compound & symmetry & functional & electronic DOS in a window of about ±0.4 eV centered on the Fermi energy [states/eV per atom] \\
\hline
intermetallic Mg2Pt9Ru & P4/mmm & r2SCAN+SOC & 0.890 \\